[r²SCAN] NiRuRh₂ (P4/mmm, tetragonal): log moment slope with log volume = 2.42, hydrostatic bulk modulus = 266 GPa
[r²SCAN] Pd₁₅Se₂ (P4mm, tetragonal): computed band gap = 0.0 eV
[r2SCAN+rVV10] CsRb2Hg2Br7 (I4/mmm): electron density of states mass = 0.37 m_e, effective density of conduction states at 300 K = 5.7e+18 per cm³, distance to the next conduction band = 1.62 eV, hole mass = 0.63 m_e, hole density of states mass = 1.8 m_e, effective density of valence states at 300 K = 5.8e+19 per cm³
[r2SCAN with spin–orbit coupling] AgMg2GaSe4 (I-42m), electrons: Seebeck coefficient at 600 K (doping 1e+18 per cm³) = -365 μV/K, Seebeck coefficient at 600 K (doping 1e+19 per cm³) = -180 μV/K, Seebeck coefficient at 600 K (doping 1e+20 per cm³) = -57 μV/K
[r²SCAN] PdSiTeO₆ (P312, trigonal): formation energy = -1.5 eV per atom
[r2SCAN+U] KTl2PuCl6 (P21/c): field gradient Vzz (K) = 0.78 ×10²¹ V/m², field gradient's asymmetry (K) = 0.72, quadrupole coupling size (K) = 1.14 MHz, highest NQR line (K) = 0.619 MHz, field gradient Vzz (Tl) = 4.54 ×10²¹ V/m², field gradient's asymmetry (Tl) = 0.49
[r2SCAN+rVV10] GaBi (P4/nmm, tetragonal): electrons per atom (filled shells, Ga 4s) = 1.3, band centre from the Fermi level (filled shells, Ga 4s) = -5.80 eV, electrons per atom (filled shells, Ga 4p) = 1.8, electrons per atom (filled shells, Bi 6s) = 1.8, band centre from the Fermi level (filled shells, Bi 6s) = -10.53 eV, electrons per atom (filled shells, Bi 6p) = 3.1
[r2SCAN with spin–orbit coupling] Mg₂ZnS₃ (Cc, monoclinic), hole-type charge carriers: Seebeck coefficient at 300 K (doping 1e+18 per cm³) = 652 μV/K, Seebeck coefficient at 300 K (doping 1e+19 per cm³) = 454 μV/K, Seebeck coefficient at 300 K (doping 1e+20 per cm³) = 265 μV/K, Seebeck coefficient at 300 K (doping 1e+21 per cm³) = 109 μV/K